r²SCAN+U, with HSE06's ε∞ run on Li4V7O12 (P21) finished: highest Γ-point phonon frequency including LO–TO splitting = 736 cm-1, maximum principal refractive index n_max = 2.81